orthorhombic germanium telluride (P212121) was studied in r2SCAN+rVV10 (remark: doubtful: it relaxed to a cell whose proportions differ from the given one's by over 8%), where its conventional cell volume equals 490.8 Å³ and its number of atoms in the cell equals 16. Within PET-OMat-S (machine-learned potential), monoclinic iron nickel platinum boride Fe6NiPtB8 (C2) is found to have a conventional cell volume (32 atoms) of 268.0 Å³.